crystal; space group; case; functional; remark; result; experimental value
scacchite (MnCl2); -; -; r²SCAN+U+rVV10 shifted to the HSE06 gap; -; "direct optical absorption onset E_onset at 1 μm⁻¹ 5.79 eV; calculated E_onset − Eg 1.12 eV; direct optical absorption onset E_onset at 10 μm⁻¹ 6.50 eV; α_dir(589 nm) 0.00 per μm; limiting efficiency of a 0.5-micrometre-thick solar cell based on the direct absorption spectrum 0.0 %"; -
cubic LuS(100)/orthorhombic GeAsSe(001) interface; -; -; r²SCAN+rVV10; this method failed a lab check: work of separation; work of separation per unit area 0.88 J/m^2; -
monoclinic CoAs2; -; hole transport; r²SCAN + spin-orbit coupling; The undoped crystal's own electrons and holes change the coefficient by 10 μV/K or more up to 10¹⁸ per cm³ at 300 K, up to 10²⁰ at 600 K and up to 10²⁰ at 900 K, and the second set's often at heavier doping and lower temperature too. Those values, of which some even have their sign reversed, hang on the gap, and on giving electrons and holes the same relaxation time. r2SCAN usually makes a gap too narrow. HSE06 gives these bands a gap of 0.28 eV; "thermopower at room temperature for a doping level of 1e+18 cm⁻³ 400 μV/K; thermopower at room temperature for a doping level of 1e+19 cm⁻³ 315 μV/K; thermopower at room temperature for a doping level of 1e+20 cm⁻³ 144 μV/K; thermopower at room temperature for a doping level of 1e+21 cm⁻³ 41 μV/K"; -
Ag2InAlO4; P-3m1; Si on Al's site, in equilibrium with the phases into which the crystal would decompose; r²SCAN with HSE06 band edges; further charges may be stable; defect formation energy at the valence band maximum (q = 0) 2.62 eV; -
P4/mmm TaRu(111) on P21/c ZrO2(111); -; -; r²SCAN+rVV10; -; "shortest nearest-neighbour distance across the interface 1.95 Å; interfacial dipole -0.17 eV"; -
In0.3125Al0.5Ga0.1875As/In0.5Al0.5As on InP(001); -; -; HSE06 + spin-orbit coupling; -; "band offset CBM(second layer) − CBM(first layer) -0.0389 eV; band offset VBM(first layer) − VBM(second layer) 0.0700 eV; calculated Eg(first layer) 1.40 eV; calculated Eg(second layer) 1.43 eV"; -
LaYV2O8; I-4m2, #119; -; DFT-HSE06; -; "high-frequency dielectric constant 3.75; refractive index (RI) 1.94; Δn 0.185; below-gap reflectance 0.102; clamped-ion polarisability 19.5 Å³ per formula unit"; -
La4NSeS2; P2/m, #10; -; DFT-r2SCAN; -; "luminous transmittance of a 10 nm thick film 83 %; hyperbolic bandwidth 0.00 eV; mean imaginary dielectric constant ε₂ due to interband transitions at wavelengths of 800 to 2500 nm 24"; -
Li2GeBr4; Fdd2; -; r²SCAN+rVV10; -; "b-axis electron effective mass 0.41 m_0; me*[100] 0.72 m_0; me*[001] 1.1 m_0"; -
In2SnS4; Pnma; -; DFT-r2SCAN; -; "average QTAIM charge of In 1.41 e; average QTAIM charge of Sn 1.09 e; average QTAIM charge of S -0.98 e"; -
AlSb; P63/mmc; -; PET-MAD-S 1.6 (machine-learned potential); -; E_form 0.02 eV atom⁻¹; AlSb (zincblende, F-43m): formation enthalpy = -50.4 kJ/mol (298.15 K)
Ho2SbO2 (103); I4/mmm, #139; outermost layer O, subsurface Ho2Sb; DFT-r2SCAN; -; out-of-plane displacement of outer oxygen atoms (positive away from the slab centre) 0.06 Å; -
Ba2HoBiO6; R-3; -; DFT-HSE06; 4f levels left out; "calculated Eg (direct) 3.79 eV; calculated band gap including spin-orbit coupling 3.74 eV"; -
orthorhombic YAlO3(001)/cubic LaAlO3(110) interface; -; -; r²SCAN+rVV10; -; "work of separation per unit area 3.92 J/m^2; shortest nearest-neighbour distance across the interface 1.87 Å; interfacial dipole 0.481 eV"; -
La3AgSnSe7; P63; -; DFT-r2SCAN; -; "hole Fröhlich polaron binding energy 30 meV; electron polaron binding energy (Fröhlich model) 33 meV"; -
MgBeS2; I-42d; S vacancy, in the growth that favours it most; r²SCAN with HSE06 band edges; -; ΔHf (EF = E_VBM + Eg/2) 1.94 eV; -
half-Heusler MgPdSb; -; -; DFT-r2SCAN; -; "mean coefficient of linear thermal expansion at 100 K 9.2 ppm/°C; mean coefficient of linear thermal expansion at 200 K 12.5 ppm/°C; mean coefficient of linear thermal expansion at room temperature 13.4 ppm/°C; mean coefficient of linear thermal expansion at 400 K 13.7 ppm/°C; mean coefficient of linear thermal expansion at 500 K 13.9 ppm/°C; mean coefficient of linear thermal expansion at 700 K 14.1 ppm/°C"; -
MgMn4O8; Imm2, #44; -; r²SCAN+U; -; "VB effective density of states at room temperature 1.9e+20 cm⁻³; spacing between the uppermost valence band and the next one of like spin 1.44 eV; absolute energy difference between the majority- and minority-spin VBMs 0.09 eV"; -
InAl2SnS6; C2/c, #15; -; DFT-r2SCAN; -; "mean In Bader volume 15.5 Å^3; mean Al Bader volume 5.3 Å^3; mean Sn Bader volume 17.8 Å^3; mean S Bader volume 29.5 Å^3"; -
Pd6Cu2B; Fm-3m, #225; -; DFT-r2SCAN; -; "distance between the nearest palladium and boron atoms 2.03 Å; distance between the nearest palladium and copper atoms 2.80 Å"; -
YCu2GeSi; I4mm, #107; -; DFT-HSE06; -; minimum optical phonon frequency ω_min at the Γ point (imaginary modes negative) 101.7 1/cm; -
Ir2Co; I4/mmm; (101) surface, 10.3 Å film; DFT-r2SCAN; -; surface energy 2.73 J/m^2; -
LiSc3I8; R-3m; -; r²SCAN+rVV10; -; "distance between the nearest scandium and iodine atoms 2.92 Å; distance between the nearest lithium and iodine atoms 2.93 Å"; -
La3Ni13B2; P6/mmm, #191; Ti as a dilute alloying solute; DFT-r2SCAN; it replaces La; "dissolution energy at saturation 1.07 eV; volume change -11.3 Å³ per solute atom"; -